First-principles data

Sr2Mo3As3 (space group P-6m2) by r2SCAN meta-GGA → unscreened plasma frequency 1.80 eV, r.m.s. Fermi speed 4.92 ×10⁵ m/s, ρ·λ 80.5 ×10⁻¹⁶ Ω m², minimum plasma frequency 0.91 eV, largest principal value of ωp 2.83 eV, resistivity–mean free path product along the best axis 35.5 ×10⁻¹⁶ Ω m²
orthorhombic NpS₃Ti (space group Pnma) by r2SCAN meta-GGA → unscreened plasma frequency 1.35 eV, r.m.s. Fermi speed 2.29 ×10⁵ m/s, ρ·λ 66.1 ×10⁻¹⁶ Ω m², minimum plasma frequency 0.63 eV, largest principal value of ωp 2.12 eV, resistivity–mean free path product along the best axis 26.3 ×10⁻¹⁶ Ω m²
tetragonal Au₄MnZn₅ (space group P4/mmm) by r2SCAN meta-GGA → unscreened plasma frequency 5.90 eV, r.m.s. Fermi speed 9.58 ×10⁵ m/s, ρ·λ 14.1 ×10⁻¹⁶ Ω m², minimum plasma frequency 3.73 eV, largest principal value of ωp 6.72 eV, resistivity–mean free path product along the best axis 11.1 ×10⁻¹⁶ Ω m²
monoclinic Au₂InPd₆ (space group C2/m) by r2SCAN meta-GGA → unscreened plasma frequency 4.24 eV, r.m.s. Fermi speed 4.08 ×10⁵ m/s, ρ·λ 14.2 ×10⁻¹⁶ Ω m², minimum plasma frequency 3.80 eV, largest principal value of ωp 4.75 eV, resistivity–mean free path product along the best axis 12.7 ×10⁻¹⁶ Ω m²
tetragonal Ag₈Cu₄La (space group I4/mmm) by r2SCAN meta-GGA → unscreened plasma frequency 4.38 eV, r.m.s. Fermi speed 5.90 ×10⁵ m/s, ρ·λ 16.4 ×10⁻¹⁶ Ω m², minimum plasma frequency 3.56 eV, largest principal value of ωp 4.74 eV, resistivity–mean free path product along the best axis 14.5 ×10⁻¹⁶ Ω m²
tetragonal Ir₄MgSn₃Y₂ (space group P4̄m2) by r2SCAN meta-GGA → unscreened plasma frequency 3.79 eV, r.m.s. Fermi speed 4.76 ×10⁵ m/s, ρ·λ 17.2 ×10⁻¹⁶ Ω m², minimum plasma frequency 3.29 eV, largest principal value of ωp 4.02 eV, resistivity–mean free path product along the best axis 15.2 ×10⁻¹⁶ Ω m²
tetragonal Ho₅Ni₂Sb (space group I4/mcm) by r2SCAN meta-GGA → unscreened plasma frequency 2.12 eV, r.m.s. Fermi speed 2.29 ×10⁵ m/s, ρ·λ 27.4 ×10⁻¹⁶ Ω m², minimum plasma frequency 2.06 eV, largest principal value of ωp 2.23 eV, resistivity–mean free path product along the best axis 26.4 ×10⁻¹⁶ Ω m²
monoclinic Li₂Na₃O₆Ru (space group C2/m) by r2SCAN meta-GGA → unscreened plasma frequency 0.97 eV, r.m.s. Fermi speed 1.14 ×10⁵ m/s, ρ·λ 64.9 ×10⁻¹⁶ Ω m², minimum plasma frequency 0.84 eV, largest principal value of ωp 1.12 eV, resistivity–mean free path product along the best axis 52.1 ×10⁻¹⁶ Ω m²
CaNi3PdB (space group P6/mmm) by r2SCAN meta-GGA → unscreened plasma frequency 3.59 eV, r.m.s. Fermi speed 4.11 ×10⁵ m/s, ρ·λ 17.1 ×10⁻¹⁶ Ω m², minimum plasma frequency 3.40 eV, largest principal value of ωp 3.94 eV, resistivity–mean free path product along the best axis 15.5 ×10⁻¹⁶ Ω m²
monoclinic Al₅Ga₂Mg₄ (space group P2/m) by r2SCAN meta-GGA → unscreened plasma frequency 7.45 eV, r.m.s. Fermi speed 10.2 ×10⁵ m/s, ρ·λ 9.62 ×10⁻¹⁶ Ω m², minimum plasma frequency 7.13 eV, largest principal value of ωp 7.63 eV, resistivity–mean free path product along the best axis 9.08 ×10⁻¹⁶ Ω m²
tetragonal Ge₂La₄Te (space group I4̄2d) by r2SCAN meta-GGA → unscreened plasma frequency 1.66 eV, r.m.s. Fermi speed 1.90 ×10⁵ m/s, ρ·λ 37.8 ×10⁻¹⁶ Ω m², minimum plasma frequency 1.37 eV, largest principal value of ωp 2.13 eV, resistivity–mean free path product along the best axis 23.5 ×10⁻¹⁶ Ω m²
orthorhombic Al₃Cu₂NiY₂Zr (space group Amm2) by r2SCAN meta-GGA → unscreened plasma frequency 3.28 eV, r.m.s. Fermi speed 3.23 ×10⁵ m/s, ρ·λ 15.5 ×10⁻¹⁶ Ω m², minimum plasma frequency 2.77 eV, largest principal value of ωp 3.99 eV, resistivity–mean free path product along the best axis 9.96 ×10⁻¹⁶ Ω m²